{"formula": "tetragonal Al2AsP", "sg": "#115", "xc": "PET-OMAD-S+D3(BJ) (machine-learned potential)", "unit cell volume [Å³]": 84.24, "number of formula units Z": 1}
{"formula": "monoclinic TiSe2", "sg": "#14", "xc": "r2SCAN", "volume of the unit cell [Å³]": 252.3, "number of atoms in the cell": 12}
{"formula": "orthorhombic Rb2LiBi", "sg": "#63", "xc": "WC", "cell volume V [Å³]": 646.2, "number of formula units Z": 4}
{"formula": "LiCr2Ga3O8", "sg": "R3m", "xc": "PBE+U", "conventional cell volume (hexagonal axes, Z = 3) [Å³]": 449.8}
{"formula": "tetragonal LiCuAl4", "sg": "#139", "xc": "r2SCAN", "unit cell volume [Å³]": 361.0, "number of formula units Z": 4}
{"formula": "tetragonal LaCoPdP2", "sg": "#129", "xc": "PBEsol", "unit cell volume [Å³]": 157.4, "number of formula units Z": 2}
{"formula": "rhombohedral FrYbTe2", "sg": "#166", "xc": "r2SCAN+rVV10", "cell volume (hexagonal axes) [Å³]": 474.5, "number of atoms in the cell": 12}
{"formula": "ZrNb2C2", "sg": "Immm", "xc": "r2SCAN", "unit-cell volume (10 atoms) [Å³]": 141.6}